Calculated properties

Within phonons at Γ and the response to a field (r2SCAN), Co3RhSn3Ge3Te6 in No. 148 is found to have a static permittivity, as AMSET was given it of 31.0 and a polar phonon's effective energy of 23 meV.

Bi3InS6 in No. 160 was studied in phonons at Γ and the response to a field (r2SCAN+rVV10), where its static permittivity, as AMSET was given it equals 44.2 and its polar phonon's effective energy equals 31 meV.